Calculated properties

Q: What does DFT-r2SCAN give for SrRu2Sn2B [P4/mmm]?
A: The abs(C_Q) for B is 1.95 MHz and the maximum boron nuclear quadrupole resonance (NQR) frequency is 0.977 MHz.

Task: estimate the r2SCAN+rVV10 result for rhombohedral CrSiTe3 (chromium silicon telluride) [No. 148] (at 300 K).
Answer: v_median of heat carriers along the axis of smallest κ 0.99 km/s and median heat-carrier lifetime in the least thermally conductive direction 62 ps

Q: What does DFT-PBEsol give for tetragonal ZrNbMo2Cr4C4 [No. 107] (at 2.5 GPa)?
A: The N(E) within ~0.4 eV of E_F is 0.617 states/eV per atom.

Task: estimate the r2SCAN+rVV10 result for tetragonal Sr2CaAuN [No. 123].
Answer: mean Bader atomic volume of strontium 20.4 Å³, mean Bader atomic volume of calcium 15.8 Å³, mean Bader atomic volume of gold 49.7 Å³ and mean Bader atomic volume of nitrogen 20.3 Å³

Q: What does r2SCAN+rVV10 give for ZnGa2Te2S2 [C2]?
A: The density of states effective mass for electrons is 0.26 m_0, the electron effective density of states (Nc) at room temperature is 3.3e+18 cm^-3, the energy separation between the two lowest conduction bands is 1.13 eV, the hole effective mass is 0.38 m_0, the m_h* (DOS) is 1.3 m_0 and the effective density of states at the valence band edge at room temperature is 3.9e+19 cm^-3.

Q: What does r2SCAN+rVV10 with HSE06 band edges give for the BaMgF4(010)/CuGaSe2(110) interface?
A: The valence band step from CuGaSe2 to BaMgF4 is -5.13 eV and the conduction band step from CuGaSe2 to BaMgF4 is 2.97 eV.

Q: What does r2SCAN+rVV10 give for the (10-16) surface of Au3Sn2Sb [P63/mmc]?
A: The work function φ is 4.53 eV.

Q: What does DFT-r2SCAN give for La3Pt2Si4 [C2/m]?
A: The D(E_F) with spin-orbit interaction is 0.46 per eV per atom and the cohesive energy with SOC is 5.62 eV atom⁻¹.

Task: estimate the r2SCAN+rVV10 result for tetragonal Cs2SbI5 [No. 107].
Answer: calculated min. direct gap 2.43 eV and calculated energy gap including spin-orbit interaction 2.02 eV

Task: estimate the r2SCAN+rVV10 result for Na2TlYI6 [R3].
Answer: energy above hull (E_hull) 36 meV/atom, cohesive energy per atom 3.12 eV atom⁻¹, crystal density 4.56 g/cm^3 and E_form (SOC) -1.322 eV atom⁻¹

Task: estimate the revTPSS result for monoclinic K2CuGa3Se6 [No. 15].
Answer: formation enthalpy -0.81 eV atom⁻¹

Q: What does DFT-r2SCAN give for the (0001) surface plane of hexagonal Zr6FeGa2 [No. 189] (half a plane of Zr3Fe termination above Zr3Ga2)?
A: The Fe magnetic moment (topmost sites, within atomic spheres) is 2.38 μB.

Task: estimate the B3LYP result for tetragonal yttrium lithium fluoride.
Answer: calculated energy gap 10.41 eV
Experimentally, it has a band gap of 10.5 eV.

Q: What does DFT-HSE06 give for a (110) film of W5As4 (about 14 Å thick, with Bi for the outermost As)?
A: The N(E) within ~0.2 eV of E_F is 0.378 states/eV per atom.

Task: estimate the DFT-r2SCAN result for YbGaGe [P63/mmc].
Answer: electron occupation of the 4p subshell per gallium atom 2.0, E_F-referenced center of mass of the occupied Ga 4p partial DOS -3.88 eV, electron occupation of the 4s subshell per germanium atom 1.2, E_F-referenced center of mass of the occupied Ge 4s partial DOS -9.25 eV, electron occupation of the 4p subshell per germanium atom 2.9 and E_F-referenced center of mass of the occupied Ge 4p partial DOS -3.35 eV

Task: estimate the r2SCAN+U+rVV10 result for orthorhombic TiBrCl2 [No. 38].
Answer: density of states effective mass for electrons 17 m_0, electron effective density of states (Nc) at room temperature 1.7e+21 cm^-3, separation between the lowest conduction band and the next one of the same spin 0.00 eV, hole effective mass 2.4 m_0, m_h* (DOS) 4.9 m_0 and effective density of states at the valence band edge at room temperature 2.8e+20 cm^-3

Q: What does DFT-HSE06 give for cubic Fr2LiMoI6 [No. 225]?
A: The calculated energy gap is 2.43 eV.

Q: What does DFT-r2SCAN give for hexagonal ZrTiCSe [No. 187]?
A: The mean Bader atomic volume of zirconium is 12.8 Å³, the mean Bader atomic volume of titanium is 9.3 Å³, the mean Bader atomic volume of carbon is 14.8 Å³ and the mean Bader atomic volume of selenium is 22.9 Å³.

Task: estimate the r2SCAN+U result for orthorhombic RbVOF3 [No. 55].
Answer: electron occupation of the 2p subshell per fluorine atom 5.7 and normalized first moment of the occupied F 2p projected density of states about the VBM -4.47 eV

Q: What does DFT-r2SCAN give for tetragonal Hf3NbPd2 [No. 123]?
A: The atomic volume is 18.7 Å3/atom.

Task: estimate the r2SCAN+rVV10 result for triclinic CoNb2S6 [No. 2] (at 300 K).
Answer: v_median of heat carriers along the axis of smallest κ 1.6 km/s and median heat-carrier lifetime in the least thermally conductive direction 45 ps

Q: What does r2SCAN+rVV10 give for triclinic CsPb2GaCl8 [No. 2]?
A: The energy above hull (E_hull) is 72 meV/atom, the cohesive energy per atom is 3.29 eV atom⁻¹, the crystal density is 4.34 g/cm^3 and the E_form (SOC) is -1.531 eV atom⁻¹.

Q: What does DFT-r2SCAN give for orthorhombic LaNi2In [No. 51]?
A: The rate of change of the top mode's frequency with pressure is 4.4 cm-1/GPa, the mode gamma of the highest-energy phonon is 1.54, the minimum mode Grüneisen parameter γ_min (ω ≥ 50 cm-1) is 0.7 and the bulk modulus B is 81 GPa.

Task: estimate the DFT-r2SCAN result for monoclinic Na2CuP4O12 [No. 15].
Answer: effective mass of holes in a direction inclined at 9° to [101] 42 m_0

Q: What does PET-MAD-S 1.6+D3(BJ) (machine-learned potential) give for trigonal BaSbBiO6 [No. 149]?
A: The c44 is 32.44 GPa, the isotropic Poisson ratio (VRH) is 0.319, the polycrystalline longitudinal sound velocity is 4.648 km/s, the S-wave velocity of the polycrystalline material is 2.399 km/s and the Θ_D (elastic) is 314.1 K.

Task: estimate the DFT-r2SCAN result for tetragonal Ni3RhPt12 [No. 123].
Answer: atomic volume 14.5 Å3/atom

Q: What does DFT-HSE06 give for trigonal K3Li2RuF9 [No. 164]?
A: The calculated min. direct gap is 2.47 eV.

Q: What does DFT-r2SCAN give for cubic Sr2CaIrO6 [No. 225]?
A: The VB1–VB2 splitting in the spin channel of the VBM is 0.32 eV.

Task: estimate the rVV10 result for monoclinic MnSnS4 [No. 10] (+3% shear strain between [010] and [001]).
Answer: N(E) within ~0.2 eV of E_F 0.174 states/eV per atom, DOS spin polarization near E_F -17.23 %, max. atomic spin moment m_s 2.836 μB, elastic strain energy 2.644 meV/atom and τ 1.368 GPa

Task: estimate the DFT-r2SCAN result for orthorhombic La2Ir2Ga [No. 71].
Answer: electron occupation of the 4s subshell per gallium atom 1.2, E_F-referenced center of mass of the occupied Ga 4s partial DOS -7.00 eV, electron occupation of the 4p subshell per gallium atom 2.0 and E_F-referenced center of mass of the occupied Ga 4p partial DOS -2.99 eV

Task: estimate the DFT-PBEsol result for a neutral Ta vacancy (6-fold site) in trigonal Ti3Ta3C4Si2 [No. 164] (48-atom cell).
Answer: N(E) within ~0.4 eV of E_F 0.303 states/eV per atom

Task: estimate the DFT-r2SCAN result for tetragonal Y2RuZn4 [No. 129].
Answer: mean Bader charge on yttrium atoms 1.56 e, mean Bader charge on ruthenium atoms -1.01 e and mean Bader charge on zinc atoms -0.53 e